Calculated properties

Q: What does r2SCAN give for Y₅GaS₅ (C2/m)?
A: The field gradient Vzz (Ga) is -1.21 ×10²¹ V/m², the field gradient's asymmetry (Ga) is 0.34, the quadrupole coupling size (Ga) is 5.02 MHz and the highest NQR line (Ga) is 2.56 MHz.

Q: What does HSE06 give for Cs2WBr2F4 (I4/mmm)?
A: The calculated band gap is 2.5 eV.

Q: What does r2SCAN give for UNp4S10 (I4/m)?
A: The magnetisation is 0.48 T.

Task: estimate the r2SCAN result for BaGa4Al3 (P4/mmm).
Answer: shear modulus 35.9 GPa, Young's modulus 89.4 GPa, Poisson ratio 0.25, density 4.78 g/cm³, hydrostatic bulk modulus 58.3 GPa and universal anisotropy index 0.77

Q: What does r2SCAN give for spinel Yb₂FeS₄?
A: The states at the Fermi level per eV per atom of its element (Yb 5d) is 0.039, the states at the Fermi level per eV per atom of its element (Yb 4f) is 3.10, the states at the Fermi level per eV per atom of its element (Fe 3d) is 0.46 and the states at the Fermi level per eV per atom of its element (S 3p) is 0.066.

Task: estimate the r²SCAN+U shifted to the HSE06 gap result for Li₂PbMnF₆ (R3).
Answer: refractive index at long wavelengths 1.64, electronic permittivity 2.68, refractive index at 589 nm 1.66, birefringence at long wavelengths 0.009, birefringence at 589 nm 0.008 and Abbe number 46

Task: estimate the r2SCAN result for ScPt/diamond(110).
Answer: interface energy 3.45 J/m²

Q: What does HSE06 give for Fr₃La(AsO₄)₂ (P3̄m1)?
A: The calculated least direct gap is 5.52 eV, the calculated band gap with spin-orbit coupling is 5.48 eV and the calculated least direct gap with spin-orbit coupling is 5.48 eV.

Task: estimate the r2SCAN result for PdPt₃Zn₄ (P4/mmm).
Answer: lowest optical phonon at the zone centre (negative if imaginary) 52.59 cm⁻¹

Task: estimate the r2SCAN result for Sc₃Ni₄Ge₂Si₂ (Immm).
Answer: field gradient Vzz (Ni) -3.19 ×10²¹ V/m², field gradient's asymmetry (Ni) 0.59, quadrupole coupling size (Ni) 12.5 MHz, highest NQR line (Ni) 6.59 MHz, field gradient Vzz (Ge) -5.93 ×10²¹ V/m² and field gradient's asymmetry (Ge) 0.69

Q: What does r2SCAN give for Sr₂HfNbO₆ (C2/m)?
A: The plasma frequency is 2.36 eV, the rms Fermi velocity is 3.20 ×10⁵ m/s, the resistivity times mean free path is 29.4 ×10⁻¹⁶ Ω m², the lowest plasma frequency is 1.61 eV, the highest plasma frequency is 2.85 eV and the resistivity times mean free path along best axis is 20.8 ×10⁻¹⁶ Ω m².

Task: estimate the r2SCAN result for inverse spinel Zn2SnO4 (Imma).
Answer: mean linear thermal expansion at 300 K 7.3 ppm/K, mean linear thermal expansion from 300 to 1000 K 8.7 ppm/K, fully quasi harmonic thermal expansion at 300 K 7.5 ppm/K, mean Gruneisen parameter at 300 K 1.23, thermal pressure at 300 K 3.4 MPa/K and zero point swelling 0.72 % of volume

Q: What does r2SCAN give for Hf₂NiAu₃ (P4mm)?
A: The formation energy is -0.6 eV per atom.

Q: What does r²SCAN+rVV10 give for K₂LiCrSe₄ (Fddd)?
A: The resistivity times mean free path along worst axis is 539 ×10⁻¹⁶ Ω m² and the spin polarisation of current is 100 %.

Task: estimate the HSE06 result for RuTlTeO6 (P312).
Answer: density of states within about 0.4 eV of the Fermi level 0.065 states/eV per atom, spin polarisation near the Fermi level -44.98 % and largest spin moment on one atom 1.162 μB

Task: estimate the mBEEF result for Ag2CuSbTe4 (I-42m) (+2% uniaxial strain along [100]).
Answer: calculated band gap 0.0 eV